First-principles data

Au2In2SnSb (space group #115) by rVV10 => volume of the unit cell 160.7 Å³, number of atoms in the cell 6
Cs4AgBr3 (space group #65) by DFT-PBEsol => volume of the unit cell 759.4 Å³, number of formula units Z 2
GeSi7 (space group #146) by DFT (LDA) => volume of the unit cell (hexagonal axes) 430.1 Å³, number of formula units Z 3
CdZn3S4 (space group #156) by DFT-PBE => volume of the unit cell 172.9 Å³, number of formula units Z 1, volume per atom 21.62 Å³
Sc2InN3 (space group #71) by DFT-PBEsol => volume of the unit cell (Z = 2) 139.3 Å³
ScSe (space group #194) by rev-vdW-DF2 => volume of the unit cell (4 atoms) 81.69 Å³
K3BS3 (space group P21/c) by r²SCAN+rVV10 => volume of the unit cell 707.8 Å³, number of atoms in the cell 28
Na2Al2O(BO3)2 (space group P-31c) by DFT-HSE06 => volume of the unit cell (26 atoms) 311.2 Å³
NaLi2YP2 (space group #164) by r²SCANh => volume of the unit cell (6 atoms) 104.2 Å³
Cu2ZnSiS2Te2 (space group C2) by B3LYP => volume of the unit cell 375.0 Å³, number of formula units Z 2
Fe8Ga2AlZn (space group #2) by MACE-MPA-0 (machine-learned potential) => volume of the unit cell (Z = 1) 150.5 Å³
Mg4RhPtAgCd (space group #123) by DFT-r2SCAN => volume of the unit cell (Z = 1) 134.6 Å³
Sr3Ta2TiO9 (space group #164) by revTPSS => volume of the unit cell 193.8 Å³, number of formula units Z 1
Hf4CAs (space group I41md) by SevenNet-0 (machine-learned potential) => volume of the unit cell 480.5 Å³, number of formula units Z 4
BaFe(SO4)2 (space group #12) by r²SCAN+U => volume of the unit cell (24 atoms) 342.0 Å³, volume per atom 14.25 Å³
Mg2Zn2Se3Te (space group #8) by r²SCAN+rVV10 => volume of the unit cell 411.1 Å³, number of formula units Z 2